Compound & Space group & System & Method & Exfoliation energy per unit area from dispersion-uncorrected HSE06 [meV/Å²] \\
\hline
trigonal Mg$_{2}$Ga$_{2}$Te$_{2}$S$_{3}$ & #164 & scheme: MBD-FI, parts: layers & HSE06 without dispersion (on r²SCAN+rVV10's structures) & -0.9 \\